Computed values

Within BEEF-vdW against the same mixture relaxed again, NbRuWTe6 in P-1 (compare: mixture) is found to have an E(compound) − E(competing-phase mixture) in BEEF-vdW of -2 meV/atom.